First-principles data

(2-1-16)-oriented InIrSe3 surface (R-3), terminated by Se over Se and In2Ir2Se2 by r2SCAN+rVV10 => ESS − EV (filled surface states) 0.16 eV, isotropic part of the surface stress tensor (positive for tension) 0.8 N/m
BaFe2(SeO3)4 (P2/c), (001) surface, ending in O (out of SeO) over half a plane of Ba, Se (out of SeO) and O by r2SCAN+U => ESS − EV (filled surface states) 0.59 eV, bulk CBM minus lowest unoccupied surface-state energy 0.12 eV, isotropic part of the surface stress tensor (positive for tension) 0.5 N/m
(100)-oriented Ca4Al2Si2O11 surface (C2), terminated by Ca over a half layer of O and O by r²SCAN => ESS − EV (filled surface states) 0.50 eV, bulk CBM minus lowest unoccupied surface-state energy 1.08 eV, isotropic part of the surface stress tensor (positive for tension) 1.1 N/m
(001)-oriented NaS2 surface (I-42d), terminated by Na over 2 S and 2 S by r²SCAN => ESS − EV (filled surface states) 0.14 eV, isotropic part of the surface stress tensor (positive for tension) 0.1 N/m
(10-1)-oriented LaYS3 surface (P2_1/m), terminated by S (out of LaS) over S, Y, La (out of LaS) and S by r²SCAN => ESS − EV (filled surface states) 0.34 eV, isotropic part of the surface stress tensor (positive for tension) 0.5 N/m
(10-10)-oriented K4P2O7 surface (P6_3/mmc), terminated by 2 K (out of K2P2O) over 2 O, P2O (out of K2P2O) and 4 O by r²SCAN => ESS − EV (filled surface states) 0.23 eV, isotropic part of the surface stress tensor (positive for tension) 0.8 N/m
petedunnite (CaZnSi2O6), (110) surface plane, terminated by O (out of SiO2) over SiO (out of SiO2) and O by r²SCAN => ESS − EV (filled surface states) 0.72 eV, bulk CBM minus lowest unoccupied surface-state energy 0.41 eV, isotropic part of the surface stress tensor (positive for tension) 2.0 N/m
(010)-oriented Tb3InS6 surface (Pnnm), terminated by Tb over S and S by r²SCAN (remark: 4f levels left out) => ESS − EV (filled surface states) 0.68 eV, isotropic part of the surface stress tensor (positive for tension) 0.4 N/m